Calculated properties

Crystal	Symmetry	System	Functional	Calculated E_gap [eV]	observed
Bi2MgPtO6	P21/c, No. 14	-	GW (G₀W₀@r²SCAN)	2.81	-
Sn3Si6C	Imm2, No. 44	(001)-plane biaxial strain: +0.5%	mBEEF	0.00	-
Cs2TaBr5Cl	I4mm, No. 107	-	r²SCAN+rVV10	0.43	-
Sr2PtTeO6	C2/m, No. 12	-	HSE06	3.24	-
RbIn2PuBr6	P1, No. 1	-	HSE06	2.85	-
CsInTe2	C2/c, No. 15	r2SCAN+rVV10 optimized structure	r²SCAN0	3.22	CsInTe2 (I4/mcm): band gap = 2.16 eV
HfScCu	P4/mmm, No. 123	-	HSE06	0.00	-
Sr2LuBiO6	Fm-3m, No. 225	-	r²SCANh+SOC	3.54	-